{"compound": "Ti3Fe8In", "space_group": "R3m", "method": "r2SCAN", "conventional cell volume (hexagonal axes) [Å³]": 488.9, "number of formula units Z": 3}